Calculated properties

## ZnV₄GeC₂ (space group No. 187)
DFT (LDA) results
volume: 11.3 Å³/atom

## NiO, two-dimensional crystal
DFT (LDA) results
work function: 5.31 eV

## In₂MnSe₂S₂ (space group No. 5), for T = 300 K
r2SCAN+rVV10 results
lattice thermal conductivity within one 100 nm grain (a): 2.5 W/(m K)
lattice thermal conductivity within one 100 nm grain (b): 2.9 W/(m K)
lattice thermal conductivity within one 100 nm grain (c): 2.4 W/(m K)

## Al₄CdAs₄Se (space group No. 160)
PET-OMat-S (machine-learned potential) results
elastic constant C44: 29.36 GPa
Poisson's ratio (Hill average): 0.268
longitudinal speed of sound in a polycrystal: 5.148 km/s
transverse speed of sound in a polycrystal: 2.901 km/s
elastic Debye temperature: 330.4 K

## Pt3AgZn4 (space group Pmmm)
DFT-r2SCAN results
formation energy: -0.46 eV/atom

## Li₂HPO₃·H₂O (space group No. 14), point defect V_O, atomic position 4e: 0.11, 0.51, 0.9
r2SCAN+rVV10 with HSE06 band edges results
remark: further charges may be stable
zero phonon line (electron capture at charge +2): 5.18 eV
relaxation energy (electron capture at charge +2): 3.70 eV
emission peak if radiative (electron capture at charge +2): 1.48 eV
emission width at 300 K (electron capture at charge +2): 1.09 eV

## trigonal ZrLi₂F₆
DFT-r2SCAN results
calculated least direct gap: 7.57 eV

## InRh₄MgSc₂ (space group No. 166)
DFT-r2SCAN results
resistivity times mean free path along worst axis: 16.8 ×10⁻¹⁶ Ω m²